DFT results

Within DFT-r2SCAN, LiBaTl4 in Cmcm is found to have a resistivity times mean free path along worst axis of 24.2 ×10⁻¹⁶ Ω m².